| Formula | Symmetry | Method | Remark | Total spin moment [μB per formula unit] |
|---|---|---|---|---|
| cesium hexachlorotechnetate (Cs2TcCl6) | Fm-3m, #225 | r2SCAN | - | 0.00 |
| MoMgF6 | Fm-3m, #225 | PBEsol | another spin order may be lower | 2.0 |
| ZnMg2Rb3As3 | Cmcm, #63 | HSE06+D3 | - | 0.00 |
| LiKB2O4 | Pmn21, #31 | HSE06 | - | 0.00 |
| PdMnS2 | R-3m, #166 | r2SCAN | - | 0.00 |
| W5B2C4 | P63/mmc | r2SCAN | - | 0.00 |
| CsPaO3 | P63/mmc | r2SCAN | - | 0.00 |
| YCI | C2/m, #12 | r2SCAN+D4 | - | 0.00 |
| CoFe5 | P4/mmm, #123 | r2SCAN | - | 15.10 |
| CuInGe2P4 | I-4 | HSE06 | - | 0.00 |
| TcPoF6 | C2/m, #12 | r2SCAN+rVV10 | - | 0.00 |
| AlMg3K24I32 | Fm-3m, #225 | r2SCAN+rVV10 | - | 0.00 |
| Ca3B2N4 | Immm | r2SCANh | - | 0.00 |
| In5Mg3Ba2 | P-4m2, #115 | r2SCAN | - | 0.00 |
| BiAc2I | R-3m, #166 | r2SCAN | - | 0.00 |
| TaNaRb2S4 | Fddd, #70 | r2SCAN | - | 0.00 |